Calculated properties

CaPd4P2 (space group P42/mnm); anisotropic Eliashberg theory in PBEsol; superconducting critical temperature Tc (anisotropic Migdal–Eliashberg) 1.0 K
monoclinic Zr₂Nb₂C₃ (space group C2/m, monoclinic); anisotropic Eliashberg theory in PBEsol; superconducting critical temperature Tc (anisotropic Migdal–Eliashberg) 0.0 K